r²SCAN+U gives trigonal Ba3Fe2ZrO8 (space group P-3m1) an average QTAIM charge of Ba of 1.58 e, an average QTAIM charge of Fe of 1.74 e, an average QTAIM charge of Zr of 2.63 e and an average QTAIM charge of O of -1.36 e.

DFT-PBEsol predicts that monoclinic LaYSc2Au4Si4 (space group C2/m) has a calculated band gap Eg of 0.00 eV.

r²SCAN+SOC predicts that the (100) surface of Ba6Au2Al (space group Fmmm) (8.5 Å film) (remark: doubtful: it includes the strain energy of another functional's geometry) has a surface formation energy of 0.41 J/m^2.

r²SCAN+rVV10 gives BaSe (space group R3m) a distance to the convex hull of 80 meV/atom, an E_coh of 4.78 eV/atom and a ρ of 4.99 g cm⁻³. In the lab, BaSe (Fm-3m) shows a cohesive energy of 800 kJ/mol (heats of formation) and a density of 4.937 g/cm³.

DFT-PBEsol predicts that rhombohedral LiYSSe (space group R3m) (remark: without LO-TO splitting) has a highest phonon wavenumber at q = 0 (without LO–TO splitting) of 293 cm-1.

r²SCAN+U+rVV10 gives trigonal V3TeCl7 (space group P3m1) a first-neighbor distance r(V–Cl) of 2.39 Å and a first-neighbor distance r(V–Te) of 2.69 Å.

DFT (r2SCAN) predicts that orthorhombic Ho2Ni2Pb (space group Cmmm) has a resistivity at 300 K with current parallel to a of 19 micro-ohm cm, a b-axis resistivity at 300 K of 66 micro-ohm cm and an electrical resistivity along the c axis at 300 K of 17 micro-ohm cm.

WC predicts that NiAs-type IrSn has a DOS near EF (about ±0.4 eV) of 0.455 states/eV per atom.

DFT (r2SCAN) predicts that BiHfNbO6 (space group P42nm) has an enthalpy of formation of -2.71 eV/atom.

DFT (r2SCAN) predicts that orthorhombic Er3Rh3Ga8 (space group Immm) has a bulk modulus of 108 GPa.

hybrid DFT (HSE06) predicts that I-42d CuGaSe2(110) on I-42d ZnGeAs2(110) (remark: not checked against measurements) has a VBO (CuGaSe2 − ZnGeAs2) of -0.37 eV and a CBO (CuGaSe2 − ZnGeAs2) of -0.04 eV.

DFT (r2SCAN) predicts that trigonal KAgSeO4 (space group P31c) has an enthalpy of formation of -1.01 eV/atom.

r²SCAN+rVV10 predicts that orthorhombic ordered Mg0.5Cd0.5Se (space group Pmc21) has a Mg-projected mean phonon frequency of 249 cm-1, a Cd-projected mean phonon frequency of 100 cm-1 and a Se-projected mean phonon frequency of 141 cm-1.

r²SCAN+rVV10 gives a-ZrO2-TiO2 (47 mol% TiO2, balance ZrO2) (remark: a learned potential made the glass) a mean Born effective charge (BEC) on oxygen atoms of -2.58 e, a mean Born effective charge (BEC) on titanium atoms of 4.96 e and a mean Born effective charge (BEC) on zirconium atoms of 5.36 e.

r²SCAN+U gives triclinic Mg2MnAsO6 (space group P1) a vibrational free energy F_vib at T = 50 K of 76 meV/atom, a vibrational free energy F_vib at T = 100 K of 76 meV/atom, a vibrational free energy F_vib at T = 200 K of 70 meV/atom, a vibrational free energy F_vib at T = 298 K of 59 meV/atom, a vibrational free energy F_vib at T = 600 K of -11 meV/atom and a vibrational free energy F_vib at T = 1000 K of -158 meV/atom.

DFT (r2SCAN) predicts that La2Rh2PdSi3 (space group Amm2) has a bulk modulus of 129 GPa.

r²SCAN+rVV10 gives trigonal BiScS2 (space group P3m1) a total DOS at the Fermi energy calculated with SOC of 0.16 per eV per atom.

DFT (r2SCAN) predicts that amorphous Fe69Ta16C10B5 (remark: a learned potential made the glass) has a harmonic phonon specific heat at 500 K of 0.347 J g⁻¹ K⁻¹ and a harmonic phonon specific heat at 600 K of 0.352 J g⁻¹ K⁻¹.

hybrid DFT (HSE06) gives triclinic MgMn2(PO4)2F2 (space group P1) a maximum magnitude of the atomic-sphere moment μ(Mn) of 3.31 Bohr magnetons.

r²SCAN with HSE06 band edges predicts that B on Si's site in BaSiF6 (space group R-3m) has a no-phonon line energy for electron trapping by the defect in charge state 0 of 7.68 eV, a lattice relaxation energy for electron capture by the 0 charge state of 1.78 eV, an average vibrational quantum for electron capture by a centre of charge 0 of 53 meV, a lower bound on the electron–phonon coupling strength (Huang–Rhys S) for electron capture at defect charge 0 of 33.4, a configuration-coordinate crossing-point barrier for electron capture by the 0 charge state of 4.90 eV and a PL peak position for radiative electron capture by the 0 charge state of 5.90 eV.

r²SCAN+rVV10 gives amorphous B39H35N26 at 2.630 g/cm³ (remark: a learned potential made the glass; the glass is under strong stress) a mean Born effective charge (BEC) on boron atoms of 1.29 e, a mean Born effective charge (BEC) on hydrogen atoms of 0.01 e and a mean Born effective charge (BEC) on nitrogen atoms of -1.97 e.

DFT (r2SCAN) gives orthorhombic Y6Pd2Zn (space group Immm) a Re(ε) at 633 nm of -3.5 and an imaginary part of the relative permittivity at 633 nm of 19.

DFT (r2SCAN) gives orthorhombic K3PO4 (space group Pnma) an elastic constant C44 of 25.0 GPa, an elastic constant C55 of 21.9 GPa and an elastic constant C66 of 26.9 GPa.

r²SCAN+U predicts that triclinic KV2(P2O7)2 (space group P-1) has a Fermi-level DOS projected onto V 3d orbitals (per eV per V atom) of 1.01, a Fermi-level DOS projected onto P 3p orbitals (per eV per P atom) of 0.010 and a Fermi-level DOS projected onto O 2p orbitals (per eV per O atom) of 0.038.

DFT-PBEsol gives hexagonal LaLiIn (space group P63/mmc) an enthalpy of formation of -0.36 eV/atom.

DFT-PBEsol gives tetragonal ordered W0.5Mo0.5Si2 (space group P4/nmm) a lowest ω_opt(Γ) (< 0 if imaginary) of 100.6 cm-1, a phonon-limited basal-plane resistivity at 300 K of 15.55 micro-ohm cm, a ρph(300 K) along c of 10.93 micro-ohm cm, an electron-phonon mass enhancement parameter λ of 0.093 and an electron mean free path (EMFP) at 300 K of 37.95 nm.

r²SCAN+rVV10 predicts that α-UO2(OH)2 (T = 300 K) has a Λ_median of heat-carrying phonons of 31 nm, a median phonon group velocity (heat-carrying modes) of 2.6 km/s and a median τ of heat-carrying phonons of 10 ps.

DFT (r2SCAN) gives orthorhombic BaSrAl4O8 (space group Imm2) an E(VB) − E(VB−1) of 0.02 eV.

r²SCAN with spin–orbit coupling predicts that LaCr2P2 (space group I4/mmm) has an anisotropy constant K of 0.52 MJ/m³ and a magneto-crystalline anisotropy energy E_MCA of 0.15 meV per magnetic atom.

DFT (r2SCAN) predicts that tetragonal ScCu4P2 (space group P42/mnm) has a shear modulus μ of 62.0 GPa, a Young modulus of 162 GPa, a Poisson ratio of 0.31, a ρ of 6.47 g cm⁻³, a bulk modulus under hydrostatic loading of 140 GPa and a universal anisotropy index A^U of 0.05.

HSE06 with spin–orbit coupling predicts that holes in monoclinic Cd2UO5 (space group C2/c) has a thermopower at 300 K for a doping level of 1e+18 cm⁻³ of 691 μV K⁻¹, a thermopower at 300 K for a doping level of 1e+19 cm⁻³ of 493 μV K⁻¹, a thermopower at 300 K for a doping level of 1e+20 cm⁻³ of 296 μV K⁻¹ and a thermopower at 300 K for a doping level of 1e+21 cm⁻³ of 104 μV K⁻¹.

r²SCAN+rVV10 predicts that rhombohedral LaYGeSe (space group R3m) has an enthalpy of formation of -1.65 eV/atom.